Simulation summary

Compound  Space group  Method  Remark  B/G  Longitudinal speed of sound [km s⁻¹]  Sound velocity vT (shear mode) [km s⁻¹]  Average sound velocity [km s⁻¹]  ΘD [K]  Amorphous limit of the lattice thermal conductivity [W m⁻¹ K⁻¹]
ordered SrIn₀.₈Ga₀.₂  P4/mmm, #123  DFT (r2SCAN)  metallic, and in good metals electrons carry most of the heat  1.56  3.43  2.02  2.23  208  0.41
Ni₅P₂Y  Immm, #71  DFT (r2SCAN)  metallic, and in good metals electrons carry most of the heat  2.28  6.23  3.28  3.66  467  1.3
Fe₄Ge₂Lu  Pnnm, #58  DFT (r2SCAN)  metallic, and in good metals electrons carry most of the heat  1.92  4.92  2.73  3.04  370  0.96
SrMg2Pt2  I4/mmm  DFT (r2SCAN)  metallic, and in good metals electrons carry most of the heat  2.47  3.81  1.96  2.19  234  0.55
CaPd₄Y₃  P4/mmm, #123  DFT (r2SCAN)  metallic, and in good metals electrons carry most of the heat  2.64  4.24  2.13  2.39  256  0.61
AlCo₂La₂  C2/c, #15  DFT (r2SCAN)  metallic, and in good metals electrons carry most of the heat  3.32  3.56  1.65  1.86  201  0.50
MnNi₆W  P4/mmm, #123  DFT (r2SCAN)  metallic, and in good metals electrons carry most of the heat  2.03  5.83  3.17  3.54  468  1.3
HfTi2Ni3PdAs4  Pm  DFT (r2SCAN)  metallic, and in good metals electrons carry most of the heat  2.16  5.35  2.86  3.19  382  0.99
Mg3HfAu4  P4/mmm  DFT (r2SCAN)  metallic, and in good metals electrons carry most of the heat  2.78  3.52  1.74  1.95  222  0.57
CaNi₂P₂Sr  P3̄m1, #164  DFT (r2SCAN)  metallic, and in good metals electrons carry most of the heat  1.87  5.82  3.26  3.63  406  0.97
ordered Ta₀.₈Nb₀.₂W  P4/mmm, #123  DFT (r2SCAN)  metallic, and in good metals electrons carry most of the heat  3.54  4.51  2.04  2.30  268  0.73
Ir₇Sc₃Si₄  C2/m, #12  DFT (r2SCAN)  metallic, and in good metals electrons carry most of the heat  2.24  5.38  2.85  3.18  382  1.0